{"compound": "triclinic TlCoBr4", "space_group": "P-1", "method": "r²SCAN+U+rVV10", "mean Bader basin volume (Tl) [Å³]": 25.9, "mean Bader basin volume (Co) [Å³]": 14.5, "mean Bader basin volume (Br) [Å³]": 38.4}